DFT results

2H-GaS, 300 K; r2SCAN+rVV10; 50% quantile of the κ_L-weighted phonon frequency distribution 70 1/cm; 90% quantile of the κ_L-weighted phonon frequency distribution 130 1/cm
C₆H₅OF (P2₁, #4), (102̄) slab; r2SCAN+rVV10; surface formation energy 0.12 J/m^2